[r2SCAN+rVV10] orthorhombic Ga₃AsS₃ (Pmn2₁, #31): total spin moment = 0.00 μB/formula unit
[PBE] orthorhombic Cs₄NaInTe₄ (I222, #23): total spin moment = 0.00 μB/formula unit
[r²SCAN] rhombohedral Ti₃Ru₄Sb₂ (R3m, #160): total spin moment = 0.00 μB/formula unit
[r²SCAN] Co7Al (Fm-3m): total spin moment = 11.67 μB/formula unit